Bi3Sb2Br5F10 (C2/m, #12) by r²SCAN+rVV10 => volume of the unit cell (Z = 4) 1586 Å³
AlGaBAs3 (Cm, #8) by HSE => volume of the unit cell 234.0 Å³, number of atoms in the cell 12
MgHgS2 (magnesium mercury sulfide) (R-3m, #166) by r²SCAN+D3(BJ) => volume of the unit cell (hexagonal axes) 283.3 Å³, number of formula units Z 3
WTiO4 (tungsten titanium oxide) (Cmmm, #65) by PET-OMAD-S (machine-learned potential) => volume of the unit cell 128.8 Å³, number of formula units Z 2
CoRhAl intermetallic (P3m1, #156) by AM05 => volume of the unit cell (Z = 1) 37.57 Å³
Ru2IrAg (Pmmm) by rev-vdW-DF2 => volume of the unit cell (4 atoms) 58.51 Å³
Gd2SnI2 (gadolinium tin iodide) (P-3m1, #164) by HSE06+D3 => volume of the unit cell 171.7 Å³, number of formula units Z 1
Ba2Ni3PtP8 (P-4m2) by r²SCAN => volume of the unit cell 252.7 Å³, number of atoms in the cell 14
Gd2SnS4 (gadolinium tin sulfide) (I-42d, #122) by r²SCAN+rVV10 => volume of the unit cell 607.3 Å³, number of atoms in the cell 28
CsLiTiAs2 (cesium lithium titanium arsenide) (I-4m2, #119) by r²SCAN+rVV10 => volume of the unit cell 266.0 Å³, number of atoms in the cell 10, volume per atom 26.60 Å³
Gd7LuO12 (I212121) by r²SCAN => volume of the unit cell 1241 Å³, number of atoms in the cell 80
Ta2Nb2Mn intermetallic (Fmmm, #69) by r²SCAN => volume of the unit cell (Z = 4) 328.5 Å³, volume per atom 16.42 Å³